First-principles data

At the r²SCAN level, double perovskite LiLa₂RuO₆ shows a magnetic moment per atom of 0.00 μB/atom.
According to r²SCAN, Ag(BF4)F (P4/n) has a magnetic moment per atom of 0.00 μB/atom.
According to r²SCAN+rVV10, AuNbSbTe4 (P3) has a magnetic moment per atom of 0.00 μB/atom.
According to r²SCAN, TlSnF₃ (R3c) has a magnetic moment per atom of 0.00 μB/atom.
At the r²SCAN+U level, CsCeCrO₄ (Imma) shows a magnetic moment per atom of 0.43 μB/atom.
At the r²SCAN+D4 level, CuS (R3̄m) shows a magnetic moment per atom of 0.00 μB/atom.
According to r²SCAN, TlYbS₂ (R3̄m) has a magnetic moment per atom of 0.00 μB/atom.
At the r²SCAN+U level, Tl₂SrUF₈ (Pmmm) shows a magnetic moment per atom of 0.00 μB/atom.
At the r²SCAN level, Ti₄Mn₆AlGe (Amm2) shows a magnetic moment per atom of 0.20 μB/atom.
At the r²SCAN level, Mn₂Ni₄GaAl (P4/mmm) shows a magnetic moment per atom of 1.21 μB/atom.
At the r²SCAN+U level, Gd₃FeO₆ (Cmc2₁) shows a magnetic moment per atom of 0.90 μB/atom.
According to r²SCAN, TiFeNiAl (F-43m) has a magnetic moment per atom of 0.25 μB/atom.
According to HSE, FePtF₆ (P3̄1c) (moments aligned ferromagnetically) has a magnetic moment per atom of 0.50 μB/atom.
At the r²SCAN level, CuMg₂InS₄ (Pmn2₁) shows a magnetic moment per atom of 0.00 μB/atom.
At the r²SCAN level, MoCo₃ (I4/mmm) shows a magnetic moment per atom of 0.57 μB/atom.
At the r²SCAN level, Ca2Cd5 (Ibam) shows a magnetic moment per atom of 0.00 μB/atom.
According to rSCAN, B2 RhFe has a magnetic moment per atom of 2.19 μB/atom. In the lab, RhFe (Pm-3m) shows a saturation moment per atom of 1.85 μB (CsCl-type, polycrystal, 52.0 at.% Rh; high-temperature ferromagnetic phase, extrapolated to 0 K, magnetization).
According to r²SCAN, IrO2 (P42/mnm) has a magnetic moment per atom of 0.00 μB/atom.
According to r²SCAN, HgMnS₂ (R3̄m) has a magnetic moment per atom of 0.00 μB/atom.
According to r²SCAN+rVV10, Ti₂SnO₅ (P2₁/m) has a magnetic moment per atom of 0.00 μB/atom.
According to r²SCAN+U, Sr₂MnReO₆ (C2/m) has a magnetic moment per atom of 0.40 μB/atom. Experimentally, Sr2MnReO6 (double perovskite, P21/c) has a saturation moment per atom of 0.28 μB (4.2 K, at 5 T).
At the r²SCAN level, Li₂TcF₆ (P3̄1m) shows a magnetic moment per atom of 0.00 μB/atom.
At the r²SCAN level, CrRh₂Al₈ (Immm) shows a magnetic moment per atom of 0.00 μB/atom.
According to r²SCAN, Zr₄CoIr (I422) has a magnetic moment per atom of 0.00 μB/atom.
According to r²SCAN, Li₃Mg₄Ni (P4/mmm) has a magnetic moment per atom of 0.00 μB/atom.
According to r²SCAN, Ti₂VB₂ (P4/mbm) has a magnetic moment per atom of 0.00 μB/atom.
According to r²SCAN+rVV10, Cs₂NiRhS₄ (P2/m) ((1+1) SL) has a magnetic moment per atom of 0.12 μB/atom.
According to GGA-PBEsol, Fe₅Ni (P4/mmm) (remark: not the ground state) has a magnetic moment per atom of 2.03 μB/atom.
At the GGA-PBEsol level, Ni₈Mg (I4/mmm) (at the lattice parameters of Ni₈Al) shows a magnetic moment per atom of 0.40 μB/atom.
According to r²SCAN, Ba₂Sr₂HfZr₃O₁₂ (P2₁/c) has a magnetic moment per atom of 0.00 μB/atom.
According to r²SCAN, Sr₃Co(CN)₃ (P6₃/m) has a magnetic moment per atom of 0.00 μB/atom.
At the PBE0 level, Co₃Al₂Si₃O₁₂ (Ia3̄d) (remark: in its own antiferromagnetic order) shows a magnetic moment per atom of 0.00 μB/atom.